* BaAl(BO3)F2 (space group P-62c), F vacancy: r2SCAN with HSE06 band edges (remark: further charges may be stable) unpaired electrons (charge +1) 0.00, unpaired electrons (charge 0) 1, unpaired electrons (charge -1) 0.00
* high-pressure clinoenstatite (MgSiO3) (space group C2/c), Mg_{Si} defect: r2SCAN with HSE06 band edges unpaired electrons (charge +2) 0.00, unpaired electrons (charge +1) 1, unpaired electrons (charge 0) 0.00, unpaired electrons (charge -1) 1, unpaired electrons (charge -2) 0.00